DFT results

BaZnAl2 in No. 166
functional: r2SCAN meta-GGA
reflectance at 450 nm: 49 %
reflectance at 550 nm: 55 %
reflectance at 633 nm: 50 %
reflectance at 650 nm: 48 %

monoclinic Ta2Se3 (10-1) grown on orthorhombic Cd2GeAs4 (001)
functional: r²SCAN+rVV10
remark: this method failed a lab check: work of separation
ideal work of separation (W_sep): 0.34 J m-2

Hf2MoRu5B2 in No. 127
functional: r2SCAN meta-GGA
average interband ε₂ between 800 and 2500 nm: 19

Li3AlMo2O6(AsO4)2 in No. 2, at 300 K
functional: r2SCAN meta-GGA
third-order force as a percentage of the second-order force for classical thermal displacements: 14
4ph percentage of the scattering rate of heat-carrying modes: 21
percent of lattice heat conduction due to interband phonon tunneling: 33

ScIrF6 in No. 148, n-type conduction
functional: r²SCAN + spin-orbit coupling
maximum PF/τ at 300 K: 38 ×10¹⁰ W/(m K² s)
maximum PF/τ at 600 K: 64 ×10¹⁰ W/(m K² s)
maximum PF/τ at 900 K: 78 ×10¹⁰ W/(m K² s)

Co4NiPt4 in No. 12, (001) surface plane, slab: large
functional: r2SCAN meta-GGA
O adsorption energy (r2SCAN): 1.26 eV

RhPdCu in No. 129
functional: r2SCAN meta-GGA
remark: metallic, and in good metals electrons carry most of the heat
B/G: 2.71
longitudinal wave speed c_L: 5.17 km/s
transverse elastic wave velocity v_t: 2.57 km/s
average sound velocity: 2.88 km/s
Θ_D: 361 K
minimum lattice thermal conductivity: 1.0 W/m·K

Ca3Pt2Au in No. 65, (100) surface plane, 9.8 Å film
functional: optPBE-vdW
remark: doubtful: it includes the strain energy of another functional's geometry
surface energy: 0.77 J m-2

NbRhPt4 in No. 12
functional: r2SCAN meta-GGA
average interband ε₂ between 800 and 2500 nm: 65

brannerite CdV2O6
functional: r2SCAN meta-GGA
elastic constant C46: 11.0 GPa

Fe3Si in No. 194, (0001) surface plane, 6.1 Å film
functional: vdW-DF-C09
net magnetic moment μ: 1.37 μB/atom

Cu2InAlSe3S in No. 1
functional: r2SCAN meta-GGA
elastic constant C45: 0.3 GPa
elastic constant C46: 0.1 GPa
elastic constant C56: -0.6 GPa